Computed values

Calculations on the (110) surface of NbPd3Zn2 (space group P4/mmm) (6.0 Å film) with HSE06 (remark: doubtful: it includes the strain energy of another functional's geometry) yield a surface energy of 1.67 J/m².

Calculations on the (11-1) surface of Sr5LaO6 (space group C2/m) with r²SCAN yield a surface energy of 0.59 J/m².

With r2SCAN+rVV10, we obtain for BaBi2O4(2 0 1) surface (space group C2/m) (Bi termination above O) a surface energy of 0.35 J/m².

With r²SCAN, we obtain for the (011) surface of Nb6O (space group P-1) a surface energy of 2.01 J/m².